[r²SCAN] LaRh₂Si₂ (P4/nmm): shear modulus of elasticity = 56.8 GPa, elastic modulus = 151 GPa, negative ratio of transverse to axial strain = 0.33, mass density = 7.59 g/cc, bulk modulus = 151 GPa, elastic anisotropy (universal index) = 0.13
[r²SCAN+rVV10] Y₈Ge₃Se₃S (R3̄m): shear modulus of elasticity = 48.3 GPa, elastic modulus = 119 GPa, negative ratio of transverse to axial strain = 0.23, mass density = 5.23 g/cc, bulk modulus = 72.6 GPa, elastic anisotropy (universal index) = 0.71